Within PBE0, the Si$_\text{Zr}$–H$_\text{i}$ pair in monoclinic ZrO$_2$ (space group P2$_1$/c) (remark: a level of Si_Zr–H_i may be missing) is found to have a transition level (1+/1−) above E$_v$ of 3.89 eV.
Within DD-RSH-CAM, I on Te's site in BiSiTe3 (space group R-3) (remark: further charges may be stable) is found to have a transition level (1+/1−) above E$_v$ of 1.14 eV and a transition level (1+/1−) below E$_c$ of 0.09 eV.